Computed values

PbTeF6 (space group #14) was studied in DFT (r2SCAN), where its Pb-projected mean phonon frequency equals 73 cm^-1, its Te-projected mean phonon frequency equals 188 cm^-1 and its F-projected mean phonon frequency equals 263 cm^-1.
MgZrPt2Bi2 (space group #122) was studied in DFT (r2SCAN), where its Mg-projected mean phonon frequency equals 198 cm^-1, its Zr-projected mean phonon frequency equals 173 cm^-1, its Pt-projected mean phonon frequency equals 103 cm^-1 and its Bi-projected mean phonon frequency equals 104 cm^-1.
Within DFT (r2SCAN), BiB3O6 (bismuth triborate) (space group #29) is found to have a Bi-projected mean phonon frequency of 97 cm^-1, a B-projected mean phonon frequency of 839 cm^-1 and an O-projected mean phonon frequency of 578 cm^-1.
FeSO3 (iron(II) sulfite) (space group #148) was studied in r2SCAN+U, where its Fe-projected mean phonon frequency equals 182 cm^-1, its S-projected mean phonon frequency equals 500 cm^-1 and its O-projected mean phonon frequency equals 458 cm^-1.